Simulation summary

PBE+U gives Cs4FeO3 (space group No. 2) (remark: other calculations of this phase find no net moment) a net magnetic moment of 4.0 μB/formula unit.

r2SCAN meta-GGA predicts that VNi6Al (space group No. 194) has a net magnetic moment of 0.00 μB/formula unit.

r2SCAN meta-GGA gives VRh4Pt4 (space group No. 139) a net magnetic moment of 0.00 μB/formula unit.

vdW-DF-cx gives Mn2CoB2 (space group No. 65) a net magnetic moment of 5.54 μB/formula unit.

DFT (PBEsol) predicts that Zr8Nb2Sb7 (space group No. 162) has a net magnetic moment of 0.00 μB/formula unit.

HSE06 hybrid DFT predicts that BCN (space group Cc) has a net magnetic moment of 0.00 μB/formula unit.

r2SCAN meta-GGA gives HfCr2 (space group No. 227) a net magnetic moment of 0.00 μB/formula unit.

PBE+D3 gives CuZn3O4 (space group No. 156) a net magnetic moment of 0.39 μB/formula unit.

HSE06+D3 predicts that AlOF (space group No. 59) has a net magnetic moment of 0.00 μB/formula unit.

r2SCAN meta-GGA gives Cs2IrClBr5 (space group I4mm) (remark: another spin order may be lower) a net magnetic moment of 1.00 μB/formula unit.

r2SCAN meta-GGA gives ScIn (space group P4/mmm) a net magnetic moment of 0.00 μB/formula unit.

r2SCAN meta-GGA predicts that AlPO4 (space group No. 121) has a net magnetic moment of 0.00 μB/formula unit.

r2SCAN+rVV10 gives Co2CrS4 (space group No. 111) (remark: doubtful; another spin order may be lower) a net magnetic moment of 3.55 μB/formula unit.

r2SCAN+rVV10 predicts that TbTiTaN4 (space group No. 61) (remark: 4f moments left out) has a net magnetic moment of 0.00 μB/formula unit.

r2SCAN meta-GGA predicts that MgSb2O6 (space group No. 136) has a net magnetic moment of 0.00 μB/formula unit.

r2SCAN+rVV10 predicts that cubic LiRhO2 has a net magnetic moment of 0.00 μB/formula unit.

r2SCAN meta-GGA predicts that Nb5Si2 (space group No. 15) has a net magnetic moment of 0.00 μB/formula unit.

r2SCAN meta-GGA predicts that Ca2TiO4 (space group No. 55) has a net magnetic moment of 0.00 μB/formula unit.

PBE+U gives Na5VF9 (space group Pmc21) (remark: another spin order may be lower) a net magnetic moment of 1.01 μB/formula unit.

vdW-DF-cx predicts that Magnéli phase V5O9 (space group P-1) has a net magnetic moment of 7.0 μB/formula unit.

r2SCAN meta-GGA gives MnFeCu (space group No. 129) a net magnetic moment of 6.5 μB/formula unit.

r2SCAN meta-GGA gives Ta3AsS6 (space group No. 173) a net magnetic moment of 0.00 μB/formula unit.

r2SCAN+U gives Tl2CeBr5 (space group No. 62) a net magnetic moment of 1.00 μB/formula unit.

r2SCAN+U+rVV10 gives Cs2PbFeCl6 (space group Immm) a net magnetic moment of 0.00 μB/formula unit.